r2SCAN with spin–orbit coupling predicts that n-type carriers in Ca1 P2 Sr1 Zn1 (Cmc2<sub>1</sub>, #36) (remark: The undoped crystal's own electrons and holes change the coefficient by 10 μV/K or more up to 10¹⁸ per cm³ at 600 K and up to 10¹⁹ at 900 K, and the second set's often at heavier doping and lower temperature too. Those values hang on the gap, and on giving electrons and holes the same relaxation time. r2SCAN usually makes a gap too narrow. HSE06 gives these bands a gap of 0.99 eV) has a Seebeck coefficient at 600 K (doping 1e+18 per cm³) of -523 μV/K, a Seebeck coefficient at 600 K (doping 1e+19 per cm³) of -370 μV/K, a Seebeck coefficient at 600 K (doping 1e+20 per cm³) of -174 μV/K and a Seebeck coefficient at 600 K (doping 1e+21 per cm³) of -32 μV/K.
r2SCAN with spin–orbit coupling gives holes in Ag2 In2 S1 Se3 (C2, #5) (remark: The undoped crystal's own electrons and holes change the coefficient by 10 μV/K or more up to 10¹⁸ per cm³ at 600 K and up to 10¹⁹ at 900 K, and the second set's often at heavier doping and lower temperature too. Those values, of which some even have their sign reversed, hang on the gap, and on giving electrons and holes the same relaxation time. r2SCAN usually makes a gap too narrow. HSE06 gives these bands a gap of 1.15 eV) a Seebeck coefficient at 600 K (doping 1e+18 per cm³) of 594 μV/K, a Seebeck coefficient at 600 K (doping 1e+19 per cm³) of 412 μV/K, a Seebeck coefficient at 600 K (doping 1e+20 per cm³) of 237 μV/K and a Seebeck coefficient at 600 K (doping 1e+21 per cm³) of 114 μV/K.